Simulation summary

The Sc_Mo defect in 2H-molybdenum disulfide was studied in r2SCAN+rVV10 with HSE06 band edges (remark: further charges may be stable), where its unpaired electron number in the q = 0 state equals 1, its unpaired electron number in the q = -1 state equals 0.00 and its unpaired electron number in the q = -2 state equals 1.